Mg4BaGeSi2 in P4/mmm by DFT-r2SCAN → unit cell volume 183.7 Å³, number of atoms in the cell 8
Ru2Si3 in P-3m1 by DFT-PBEsol → cell volume 69.96 Å³, number of formula units Z 1